## TaNb6Ge (space group R-3m)
r2SCAN results
density of states at the Fermi energy: 0.76 per eV per atom

## HfRh5Si (space group P4/mmm)
r2SCAN results
density of states at the Fermi energy: 0.64 per eV per atom

## La3BiAs (space group Pnma)
r2SCAN+rVV10 results
density of states at the Fermi energy: 0.51 per eV per atom

## AuZnAl (space group F-43m)
r2SCAN results
density of states at the Fermi energy: 0.33 per eV per atom

## Y6Ir5Zn (space group Immm)
r2SCAN results
density of states at the Fermi energy: 0.46 per eV per atom

## CrNi2Rh (space group P4/mmm)
r2SCAN results
density of states at the Fermi energy: 1.20 per eV per atom

## ScMg14Ag (space group P4/mmm)
r2SCAN results
density of states at the Fermi energy: 0.37 per eV per atom

## CuAu6Zn (space group P4/mmm)
r2SCAN results
density of states at the Fermi energy: 0.29 per eV per atom

## Ba2NiSb2 (space group Ibam)
r2SCAN+rVV10 results
density of states at the Fermi energy: 0.85 per eV per atom

## Mg8Ga2Al (space group Immm)
r2SCAN results
density of states at the Fermi energy: 0.36 per eV per atom

## Sr2Cu3ZnSn4 (space group P-4m2)
r2SCAN results
density of states at the Fermi energy: 0.37 per eV per atom

## Rb4Au3Cd (space group Pmm2)
r2SCAN results
density of states at the Fermi energy: 0.30 per eV per atom

## PdPt3As (space group Cmcm)
r2SCAN results
density of states at the Fermi energy: 0.47 per eV per atom

## ScZrIn2 (space group Pmmm)
r2SCAN results
density of states at the Fermi energy: 0.51 per eV per atom

## Zr3Al (space group I4/mmm)
r2SCAN results
density of states at the Fermi energy: 0.94 per eV per atom

## AgPd6Se8 (space group R-3)
r2SCAN results
density of states at the Fermi energy: 0.51 per eV per atom

## MnPd6Cu (space group Fm-3m)
r2SCAN results
density of states at the Fermi energy: 1.00 per eV per atom

## Ca3Mg2Cu7 (space group R-3m)
r2SCAN results
density of states at the Fermi energy: 0.51 per eV per atom

## Mg2Pd9Sn (space group P4/mmm)
r2SCAN results
density of states at the Fermi energy: 0.88 per eV per atom

## pyrite-type palladium diarsenide
r2SCAN results
density of states at the Fermi energy: 0.15 per eV per atom

## La6Sn2CN (space group Fm-3m)
r2SCAN results
density of states at the Fermi energy: 0.56 per eV per atom

## Ba2MgAu4Si3 (space group P-4m2)
r2SCAN results
density of states at the Fermi energy: 0.35 per eV per atom

## Hf2TiRh5 (space group Pbam)
r2SCAN results
density of states at the Fermi energy: 0.47 per eV per atom

## Zr8FeIr3 (space group C222)
r2SCAN results
density of states at the Fermi energy: 0.79 per eV per atom